r2SCAN+rVV10 with HSE06 band edges run on Fm-3m LiCl(100)/Fm-3m Cs2PtCl6(111) interface, coincidence cell 2 finished: valence-band edge of LiCl above that of Cs2PtCl6 = -0.399 eV, conduction-band edge of LiCl above that of Cs2PtCl6 = 4.34 eV
r²SCAN run on Ti2Sn2TeS3Se4 (space group P1, no. 1) finished: computed energy gap = 0.70 eV